Simulation summary

Cu5 Y6 [Immm, orthorhombic]
functional: DFT-r2SCAN
bare conduction-electron plasma energy Ep: 3.29 eV
smallest principal Drude plasma energy ħω_p: 2.53 eV
lowest plasmon frequency: 12.05 eV
plasmonic quality factor −ε1/ε2 at 633 nm: 0.50
solar absorptance of an opaque sample: 40 %
T_lum (film thickness 10 nm): 46 %

Ca1 Cu1 Ga1 Mg1 [C2/m, monoclinic]
functional: DFT-r2SCAN
bare conduction-electron plasma energy Ep: 4.42 eV
smallest principal Drude plasma energy ħω_p: 3.93 eV
lowest plasmon frequency: 12.18 eV
plasmonic quality factor −ε1/ε2 at 633 nm: 0.72
solar absorptance of an opaque sample: 35 %
T_lum (film thickness 10 nm): 28 %